CdAs2 (space group I4122), Cd 3d core level, reference: cadmium, in space group 194 by r2SCAN → binding energy E_B (E_VBM = 0) 404.60 eV, shift in binding energy -0.60 eV, initial-state shift -1.10 eV, screening contribution to the core-level shift 0.50 eV
2H-tungsten ditelluride, tellurium 3d5/2 core state by HSE06 → binding energy E_B (E_VBM = 0) 569.57 eV
O9 P2 V1 Zn2 (space group I4cm, no. 108), zinc 2p3/2 core state by HSE06 → binding energy E_B (E_VBM = 0) 1017.42 eV
Te2SO7 (space group Pmn21), O 1s core level, reference: IrO2, in space group 136 by r2SCAN → binding energy E_B (E_VBM = 0) 529.40 eV, shift in binding energy -0.60 eV, initial-state shift -2.45 eV, screening contribution to the core-level shift 1.85 eV
ordered In₀.₅Al₀.₅P (space group I4̄2d, no. 122), aluminum 2p core state, reference: aluminium, in space group 225 by r2SCAN → binding energy E_B (E_VBM = 0) 72.50 eV, shift in binding energy -0.20 eV, initial-state shift -0.97 eV, screening contribution to the core-level shift 0.78 eV
BiCuOSe (space group P4/nmm), Se 3d core level, reference: 2H-NbSe2, in space group 194 by r2SCAN → binding energy E_B (E_VBM = 0) 53.90 eV, shift in binding energy 0.80 eV, initial-state shift 0.47 eV, screening contribution to the core-level shift 0.33 eV
Ba1 Lu2 O4 (space group Pnma, no. 62), barium 3d core state, reference: barium, in space group 229 by r2SCAN → binding energy E_B (E_VBM = 0) 778.02 eV, shift in binding energy -2.48 eV, initial-state shift -4.18 eV, screening contribution to the core-level shift 1.70 eV
TiNb3O6 (space group R-3), Nb 3d5/2 core level by r²SCAN+U → binding energy E_B (E_VBM = 0) 204.22 eV
CdP2 (space group Pna21), P 2p core level, reference: CoP, in space group 62 by r2SCAN → binding energy E_B (E_VBM = 0) 128.47 eV, shift in binding energy -1.03 eV, initial-state shift -1.52 eV, screening contribution to the core-level shift 0.49 eV
Ca1 O8 V3 (space group C2/m, no. 12), calcium 2p core state, reference: calcium, in space group 225 by r2SCAN → binding energy E_B (E_VBM = 0) 345.65 eV, shift in binding energy -0.55 eV, initial-state shift -3.21 eV, screening contribution to the core-level shift 2.66 eV
Cu2 Mg1 O4 (space group I4₁/a, no. 88), oxygen 1s core state by HSE06 → binding energy E_B (E_VBM = 0) 526.40 eV
ordered Ga₀.₈₇₅Al₀.₁₂₅As (space group F4̄3m, no. 216), aluminum 2p core state, reference: aluminium, in space group 225 by r2SCAN → binding energy E_B (E_VBM = 0) 72.88 eV, shift in binding energy 0.18 eV, initial-state shift -0.39 eV, screening contribution to the core-level shift 0.57 eV
As1 Mg1 P1 Si1 (space group Cc, no. 9), arsenic 3d core state, reference: arsenic, in space group 166 by r2SCAN → binding energy E_B (E_VBM = 0) 39.91 eV, shift in binding energy -1.79 eV, initial-state shift -2.32 eV, screening contribution to the core-level shift 0.53 eV
cubic potassium bismuthate (space group Pn3̄, no. 201), bismuth 4f7/2 core state by HSE06 → binding energy E_B (E_VBM = 0) 154.36 eV
ordered Sn₀.₁₂₅Ge₀.₈₇₅Te (space group R3m, no. 160), tin 3d5/2 core state by HSE06 → binding energy E_B (E_VBM = 0) 483.02 eV